First-principles data

compound; symmetry; method; result
ZrCu2P2; P-3m1, #164; r2SCAN; "cell volume (5 atoms) 77.00 Å³; volume per atom 15.40 Å³"
MgSb2Te4; R-3m, #166; HSE06; "cell volume (hexagonal axes) 677.2 Å³; number of formula units Z 3; volume per atom 32.25 Å³"
PdPt2Te3Se3; R3, #146; rVV10; "cell volume (hexagonal axes) 641.7 Å³; number of formula units Z 3; volume per atom 23.77 Å³"
PbVF7; Pm, #6; r²SCAN+U; "cell volume 123.3 Å³; number of atoms in the cell 9"
Ta3Mo5; Cmmm; PBEsol; cell volume (16 atoms) 257.2 Å³
Ta2Co; I4/mcm, #140; TM; "cell volume 182.6 Å³; number of formula units Z 4; volume per atom 15.22 Å³"
Hf2Ti2Ag3; I4/mmm, #139; r2SCAN; "cell volume (Z = 2) 260.0 Å³; volume per atom 18.57 Å³"
Sc2Co3RhSn2; Fmmm, #69; MACE-MPA-0 (machine-learned potential); cell volume (32 atoms) 493.0 Å³
Nb6C5O2; R-3m, #166; r2SCAN; "cell volume (hexagonal axes, Z = 3) 450.1 Å³; volume per atom 11.54 Å³"
Li2YNpF8; I-4, #82; r2SCAN; "cell volume 304.1 Å³; number of atoms in the cell 24"
BaSrSi; Pnma, #62; r2SCAN; "cell volume 433.9 Å³; number of formula units Z 4; volume per atom 36.16 Å³"
ordered Cd0.5Zn0.5O; I-42d, #122; PBEsol; cell volume (16 atoms) 221.8 Å³
1T-VSe2; P-3m1; r2SCAN; "cell volume 64.77 Å³; number of formula units Z 1"
Ga4BSbAs4; Imm2, #44; r2SCAN; "cell volume (Z = 2) 438.2 Å³; volume per atom 21.91 Å³"
MgBeCd4S6; Cm, #8; PBEsol; cell volume (Z = 2) 533.0 Å³
P2Se3; Pnma; PBE+D3(BJ); cell volume (Z = 4) 434.5 Å³
La12Sc7Ga12SbO48; R-3, #148; r2SCAN; "cell volume (hexagonal axes, Z = 3) 3221 Å³; volume per atom 13.42 Å³"
ZrSiSe (zirconium silicon selenide); P4/nmm, #129; PBEsol; "cell volume 108.0 Å³; number of atoms in the cell 6"
Ti4ZnGa3; Fmmm, #69; r2SCAN; "cell volume 491.5 Å³; number of atoms in the cell 32"
C15H16O5; P-1, #2; r²SCAN+rVV10; cell volume (Z = 2) 619.2 Å³
delafossite copper indium oxide; R-3m, #166; AM05; "cell volume (hexagonal axes) 164.4 Å³; number of formula units Z 3"
Ti4Pt3RuSi8; Pm; PET-OMat-S (machine-learned potential); "cell volume 250.2 Å³; number of formula units Z 1"
HgAlSBr; P3m1, #156; r²SCAN+D3(BJ); cell volume (4 atoms) 108.0 Å³
Cs3Ru4P5; C2/m; r2SCAN; cell volume (24 atoms) 590.2 Å³